First-principles data

- TlHPO3 (P21/c): r²SCAN C$_{46}$ 0.4 GPa